Calculated properties

ScZr9Al2 (space group P4/mmm) by DFT-r2SCAN -> DOS at the Fermi level 1.04 per eV per atom
ZrPu3Rb4S8 (space group R-3m, no. 166) by r2SCAN+rVV10 -> DOS at the Fermi level 0.54 per eV per atom
In2TlMg3La3 (space group P-62m, no. 189) by DFT-r2SCAN -> DOS at the Fermi level 0.13 per eV per atom
Pt3Ni2 (space group P-1, no. 2) by DFT-r2SCAN -> DOS at the Fermi level 0.83 per eV per atom
BiGaCa2Sb (space group Pmmn, no. 59) by r2SCAN+rVV10 -> DOS at the Fermi level 0.28 per eV per atom
ZnHf (space group Cmcm, no. 63) by DFT-r2SCAN -> DOS at the Fermi level 0.77 per eV per atom
Pt5Ni5Fe2 (space group C2/m, no. 12) by DFT-r2SCAN -> DOS at the Fermi level 0.73 per eV per atom
La8SiTe4S3 (space group R-3m, no. 166) by r2SCAN+rVV10 -> DOS at the Fermi level 0.47 per eV per atom